Calculated properties

formula	symmetry	system	method	binding energy of one added N atom [eV]	volume that one added N atom takes up [Å³]	change of the cell's net moment with one N atom added [μB]
hexagonal Pd6TiHf	P63/mmc	N at an interstitial site	r²SCAN	-0.93	9.6	0.00